First-principles data

4H-zinc monoselenide by MACE-MPA-0+D3(BJ) (machine-learned potential) -> unit cell volume 183.1 Å³, number of formula units Z 4
tetragonal tungsten ruthenium oxide (WRuO4) (P-421m) by PET-MAD-S 1.6 (machine-learned potential) -> conventional cell volume 130.7 Å³, number of formula units Z 2
orthorhombic intermetallic HfMoPt4 (Pmmm) by PET-OMat-S (machine-learned potential) -> volume of the conventional unit cell (Z = 1) 96.90 Å³
trigonal Zn2SeTe (P3m1) by PBE -> unit-cell volume 106.0 Å³, number of formula units Z 1
trigonal lithium manganese bromide (Li2MnBr6) (P-31m) by r2SCAN+U -> cell volume (Z = 1) 220.5 Å³, volume per atom 24.50 Å³
monoclinic lutetium lanthanum scandium silicide (LuLa4Sc3Si4) (C2/m) by PET-OMAD-S (machine-learned potential) -> volume of the unit cell 591.5 Å³, number of atoms in the cell 24
TiRh2Al3 (P4/mmm) by PBEsol -> conventional cell volume (6 atoms) 84.34 Å³
PbHg3Se4 (I-42m) by HSE06 -> unit cell volume 512.0 Å³, number of atoms in the cell 16
half-Heusler ErNiSb by PBEsol -> unit-cell volume 245.0 Å³, number of atoms in the cell 12
Ti3Ag (Pm-3n) by PBEsol -> cell volume V 129.9 Å³, number of formula units Z 2
trigonal zirconium tantalum nitride (Zr3Ta2N6) (P-3m1) by r²SCAN -> unit cell volume (Z = 1) 134.4 Å³
Nb3Rh (Pm-3n) by PBEsol -> volume of the conventional unit cell (Z = 2) 133.1 Å³
orthorhombic scandium gallium germanide (Sc2GaGe) (Amm2) by r²SCAN -> unit cell volume (8 atoms) 155.5 Å³, volume per atom 19.44 Å³
tetragonal barium calcium tin oxide (Ba2CaSn3O9) (P4/mmm) by PBE -> cell volume (15 atoms) 214.0 Å³
tetragonal intermetallic Co2NiIn (I4/mmm) by PBE -> unit cell volume (8 atoms) 105.2 Å³
rhombohedral scandium tantalum nitride (ScTaN2) (R-3m) by r²SCAN -> unit cell volume (hexagonal axes, Z = 3) 129.8 Å³